First-principles data

| compound | symmetry | system | functional | remark | result |
|---|---|---|---|---|---|
| tetragonal V3WRe4OsAl | I4/mmm, No. 139 | - | DFT (r2SCAN) | - | shear modulus 158 GPa; Young's modulus 403 GPa |
| LiMg2HgF8 | Cmmm | - | DFT (r2SCAN) | - | ΔE to next VB (same spin) 0.19 eV |
| trigonal NaHgInCl6 | P-31c, No. 163 | - | r2SCAN+rVV10 | - | formation energy per atom -1.40 eV per atom |
| marcasite-type OsTe2 | - | H_i | r2SCAN with HSE06 band edges | - | (0/+1) CTL above the VBM 1.11 eV; donor ionization energy (0/+1) 0.01 eV |
| tetragonal Sc2HfCu | P4/mmm, No. 123 | -1% uniaxial strain parallel to [001] | DFT (r2SCAN) | - | lowest ω_opt(Γ) (< 0 if imaginary) 103.2 1/cm |
| interface of ZnSe0.625S0.375 with Al0.9375In0.0625As on a (110) GaAs substrate | - | - | HSE06 + spin-orbit coupling | - | VBO (ZnSe0.625S0.375 relative to Al0.9375In0.0625As) -0.742 eV; computed energy gap of ZnSe0.625S0.375 2.407 eV; computed energy gap of Al0.9375In0.0625As 1.897 eV |
| elpasolite Cs2KCuF6 | - | -2.4% (111) biaxial strain | HSE12 | - | V/N 17.7 Å³/atom |
| non-crystalline As5Te49Se46 (at.%) | - | - | r2SCAN+rVV10 | a learned potential made the glass | static dielectric constant (electronic + ionic) 29.0 |
| VO | Pmmn | - | r2SCAN+U | - | ΔE to next VB (same spin) 0.00 eV |
| Ca2PtZn | P21/m | - | DFT (r2SCAN) | - | compression modulus 49 GPa |
| monoclinic Fr2Cu3CoF12 | C2/m, No. 12 | - | hybrid DFT (HSE06) | - | largest sphere-integrated Co moment magnitude 3.14 Bohr magnetons; largest sphere-integrated Cu moment magnitude 1.08 Bohr magnetons; largest sphere-integrated F moment magnitude 0.15 Bohr magnetons |
| rhombohedral TiSb3S8 | R-3m, No. 166 | - | r2SCAN+rVV10 | - | resistivity × MFP, worst axis 208 ×10⁻¹⁶ Ω m² |
| orthorhombic TiRu2RhAl2 | Cmmm, No. 65 | +2.4% uniaxial strain parallel to [010] | TM | - | DOS within ~0.2 eV of EF 0.388 states/eV per atom |
| monoclinic BiCdSe2I | C2/m, No. 12 | hole-type charge carriers | HSE06 + spin-orbit coupling | - | Seebeck coefficient (1e+18 cm⁻³ doping, 300 K) 564 μV/K; Seebeck coefficient (1e+19 cm⁻³ doping, 300 K) 373 μV/K; Seebeck coefficient (1e+20 cm⁻³ doping, 300 K) 219 μV/K; Seebeck coefficient (1e+21 cm⁻³ doping, 300 K) 102 μV/K |
| Bi12GeO20 | I23 | interstitial Ge | r2SCAN with HSE06 band edges | - | ZPL position for electron capture by a center of charge +4 1.89 eV; classical electron capture barrier ΔEb (initial charge +4) 0.02 eV |
| orthorhombic Mg2Ni2Ge | Immm, No. 71 | - | DFT (r2SCAN) | metallic, and in good metals electrons carry most of the heat | bulk-to-shear modulus ratio 1.85; longitudinal sound velocity vL 5.67 km/s; shear-wave speed cs 3.18 km/s; average sound velocity 3.54 km/s; θ_Debye 426 K; minimum phonon thermal conductivity 1.1 W/mK |
| Tl2PdHgBr6 | C2/m | - | DFT (r2SCAN) | - | calculated density 5.965 g cm⁻³; average nearest-neighbor distance 2.626 Å; unit cell dimension a 12.05 Å; lattice constant b 7.320 Å; unit-cell edge length c 8.453 Å; β angle of the conventional unit cell 116.8 deg |
| rhombohedral InLaPd2 | R-3m, No. 166 | - | DFT-PBEsol | - | DOS within ~0.2 eV of EF 0.529 states/eV per atom; ⟨vF⟩ 5.729 10⁵ m/s |
| glaserite-type K3HoV2O8 | - | free carriers (electrons) | r2SCAN + spin-orbit coupling | - | largest ratio of power factor to scattering time at 300 K 9.4 ×10¹⁰ W/(m K² s); largest ratio of power factor to scattering time at 600 K 21 ×10¹⁰ W/(m K² s); largest ratio of power factor to scattering time at 900 K 27 ×10¹⁰ W/(m K² s) |
| rutile ZnF2 | - | v_F, defect formation energy minimized over growth conditions | r2SCAN with HSE06 band edges | - | defect formation energy E^f for a mid-gap Fermi level -0.29 eV |
| orthorhombic La2In3Al | Fmmm, No. 69 | - | DFT (r2SCAN) | - | shear modulus 33.6 GPa; Young's modulus 83.9 GPa; ν 0.25; calculated density 6.55 g cm⁻³; incompressibility K 49.2 GPa; AU 3.5 |
| tetragonal MgNi2Al9 | I4_1/amd, No. 141 | - | DFT (r2SCAN) | - | computed E_gap 0.00 eV |
| A15 Ti3Pd | - | - | PET-OMAD-S (machine-learned potential) | - | G_VRH 55.00 GPa; Hill Young's modulus EH 144.9 GPa; elastic stiffness coefficient c11 207.4 GPa; elastic stiffness coefficient c12 95.04 GPa; elastic stiffness coefficient c44 54.21 GPa; Poisson's ratio (Voigt–Reuss–Hill average) 0.318 |
| Ni2(TeO3)Cl2 | P21/m | - | r2SCAN+U | - | V/N 16.5 Å³/atom |